We ran r2SCAN meta-GGA on ScMnRh2 (Fm-3m) and found that its unscreened Drude plasma energy is 4.30 eV, its energy of the lowest-lying plasmon is 9.66 eV, its negative of the ratio of the real to the imaginary part of the permittivity at 633 nm is 0.21, its αs (opaque sample) is 44 %, its light transmittance τv of a 10 nm layer is 26 % and its mean interband ε″ (800–2500 nm) is 29. We ran r2SCAN meta-GGA on Mg2ZnO3 (magnesium zinc oxide) (No. 164) (at 600 K) and found that its lattice component of thermal conductivity (κl) is 6.1 W/mK, its phonon thermal conductivity of the isotopically pure crystal is 6.2 W/mK, its lattice thermal conductivity at a crystallite size of 100 nm is 5.1 W/mK, its lattice thermal diffusivity αL is 1.5 mm²/s, its CV is 4.10 MJ/(m³ K) and its heat-capacity-weighted anharmonic linewidth (% of frequency) is 4.6. When Cr3O8Te (No. 186) is calculated with r2SCAN+SOC, the MAE per unit volume is -0.26 MJ/m³ and the spin magnetisation is 0.69 T. We ran HSE06 hybrid DFT on the (S(P) + Te(P)) complex in zinc-blende GaP (No. 216) and found that its complex binding energy (> 0 is attractive) for Fermi energy at the valence band edge is -0.33 eV and its complex binding energy (> 0 is attractive) for Fermi energy at mid-gap is -0.33 eV. When intermetallic Fe2TiAl(331) surface (No. 225) is calculated with r2SCAN meta-GGA, the work function Φ is 4.12 eV. We ran HSE06 hybrid DFT on MoVP (molybdenum vanadium phosphide) (No. 189) (on the lattice of NbVP) and found that its calculated band-gap energy is 0.00 eV. We ran r2SCAN meta-GGA on intermetallic Ni2HfGa (No. 225) and found that its superconducting Tc (mu* = 0.10) is 5.9 K and its superconducting Tc (mu* = 0.16) is 3.8 K. When intermetallic Pd5Pt2 (No. 12) is calculated with DFT (PBEsol), the modulus of rigidity is 60 GPa and the tensile modulus is 164 GPa. When amorphous Hf70Si30 oxynitride with 50% N is calculated with r2SCAN+rVV10 (remark: a learned potential made the glass), the electronic contribution to the dielectric constant is 5.12 and the ε(0) is 19.3. We ran r2SCAN meta-GGA on a-Co–Sc–B–P (55 at.% Co, 6 at.% Sc, 30 at.% B and 9 at.% P) (remark: a learned potential made the glass) and found that its harmonic specific heat at 100 K is 0.214 J g⁻¹ K⁻¹, its harmonic specific heat at 150 K is 0.325 J g⁻¹ K⁻¹, its harmonic specific heat at 200 K is 0.401 J g⁻¹ K⁻¹, its harmonic specific heat at 250 K is 0.452 J g⁻¹ K⁻¹, its harmonic specific heat at room temperature is 0.488 J g⁻¹ K⁻¹ and its harmonic specific heat at 400 K is 0.532 J g⁻¹ K⁻¹. We ran r2SCAN meta-GGA on ordered K0.5Na1.5CuP (No. 6) and found that its me* along b is 0.14 m₀, its effective electron mass at 5° to the ab-plane normal is 0.46 m₀ and its effective mass of electrons at an angle of 5° to the crystallographic a axis is 1.0 m₀. When CaZn2(PO4)2 (P-1) is calculated with r2SCAN meta-GGA, the phonon free energy at 50 K is 85 meV/atom, the phonon free energy at 100 K is 83 meV/atom, the phonon free energy at 200 K is 74 meV/atom, the phonon free energy at 298 K is 58 meV/atom, the phonon free energy at 600 K is -22 meV/atom and the phonon free energy at 1000 K is -182 meV/atom. We ran r2SCAN shifted to the HSE06 gap+SOC on MgPo2Rb2 (No. 72) and found that its calculated blueshift of the absorption onset from the bandgap is 0.07 eV, its direct absorption onset at α = 10 μm⁻¹ is 2.98 eV, its α_direct at λ = 589 nm is 3.6 per μm and its η_max of an ideal 0.5 μm thick solar cell (direct transitions only) is 26.1 %. We ran r2SCAN meta-GGA on intermetallic Y3NiRh2In3 (No. 189) and found that its modulus of rigidity is 37.1 GPa, its tensile modulus is 99.2 GPa, its negative ratio of transverse to axial strain is 0.34, its mass density is 7.84 g/cc, its bulk modulus (K) is 102 GPa and its Ranganathan–Ostoja-Starzewski anisotropy index is 0.67. When AsP (P2/m) is calculated with r2SCAN+rVV10, the bulk modulus is 28 GPa. When CuCoPu2O8 (copper cobalt plutonium oxide) (No. 65) is calculated with r2SCAN+U, the formation energy per atom is -2.18 eV/atom. We ran r2SCAN+rVV10 with HSE06 band edges on La(Pb) in beta-OPb (in the growth that favours it most) and found that its defect formation enthalpy with the Fermi energy at midgap is 0.69 eV. When BiBr2O2Pm (No. 99) is calculated with r2SCAN+rVV10 shifted to the HSE06 gap, the real part of the refractive index at 589 nm with the electric field perpendicular to c is 2.41 and the index of refraction along c at a wavelength of 589 nm is 2.28. When Cu5Ge2S7 (No. 5) is calculated with r2SCAN meta-GGA, the mean Bader basin volume V_Bader of Cu is 13.3 Å3, the mean Bader basin volume V_Bader of Ge is 13.5 Å3 and the mean Bader basin volume V_Bader of S is 22.8 Å3. We ran r2SCAN+rVV10 on C30H34 (No. 2) and found that its elastic constant C24 is -1.6 GPa, its elastic constant C25 is 3.3 GPa, its elastic constant C26 is 0.9 GPa, its elastic constant C34 is -2.0 GPa, its elastic constant C35 is 4.4 GPa and its elastic constant C36 is -0.4 GPa. We ran HSE06 hybrid DFT on CsLaO8S2(10-2) surface (No. 14) (terminated by O over O, O and SO, from the bulk band edges) and found that its surface electron affinity (EA) is 1.05 eV. We ran r2SCAN+rVV10 on BrCl3H2Np2 (No. 6) and found that its intralayer hole effective mass is 8.7 m₀, its mdh* is 12 m₀, its effective density of states at the valence band edge at room temperature is 1.1e+21 cm⁻³, its VB1–VB2 splitting in the spin channel of the VBM is 0.01 eV and its energy separation between the spin-up and spin-down valence-band maxima is 0.00 eV. We ran r2SCAN meta-GGA on Y2Zn2Ge3 (yttrium zinc germanide) (No. 63) and found that its principal EFG component Vzz at the Zn site is 3.24 ×10²¹ V/m², its Zn-site field-gradient asymmetry parameter is 0.76, its absolute value of eQV_zz/h at the zinc nucleus is 9.55 MHz and its max. NQR freq. (Zn) is 2.63 MHz. We ran r2SCAN+rVV10 on CsNiPaTe3 (cesium nickel protactinium telluride) (No. 11) and found that its plasma energy is 0.68 eV, its RMS Fermi velocity is 1.34 ×10⁵ m/s, its ρ·λ is 202 ×10⁻¹⁶ Ω m², its minimum plasma energy ħω_p is 0.19 eV, its maximum plasma frequency is 1.10 eV and its ρ × λ (best axis) is 89.1 ×10⁻¹⁶ Ω m².